Computed values

orthorhombic Ga₂Al [No. 65] was studied in r2SCAN meta-GGA, where its colour parameter L* equals 98, its CIE a* equals 0.00, its CIE b* equals 0.00 and its chroma (C*_ab) equals 0.00.